Calculations on BaCuTe<sub>2</sub>O<sub>7</sub> (space group Ama2, #40) (calculated at 300 K) with r2SCAN yield a κ<sub>ph</sub> of 4.4 W m⁻¹ K⁻¹, an isotopically pure lattice thermal conductivity of 4.4 W m⁻¹ K⁻¹, a lattice thermal conductivity κ<sub>L</sub> for 100 nm grains of 3.1 W m⁻¹ K⁻¹, a lattice thermal diffusivity (D<sub>lat</sub>) of 1.9 mm²/s, a constant-volume volumetric heat capacity ρc_v of 2.29 MJ/(m³ K) and an anharmonic phonon linewidth as a percentage of phonon frequency (weighted by heat capacity) of 2.0. With r2SCAN+rVV10, we obtain for the silver (111)/barium calcium tungstate (101) interface, coincidence cell 3 a shortest nearest-neighbor distance across the interface of 2.42 Å and an interface dipole potential of 2.55 eV.